Simulation summary

HISS gives Gd1 Ir3 Pt2 [Cmmm] a volume of the unit cell (Z = 2) of 207.0 Å³.
MS2 predicts that Ta1 Ti1 W2 [Imm2] has a conventional cell volume of 128.9 Å³ and a number of atoms in the cell of 8.
DFT (PBEsol) predicts that Al4 Cu1 W1 [Cmme] has a unit cell volume of 394.0 Å³ and a number of atoms in the cell of 24.
r2SCAN meta-GGA predicts that N4 Ta3 Zr5 [P4mm] has a conventional cell volume of 176.4 Å³ and a number of atoms in the cell of 12.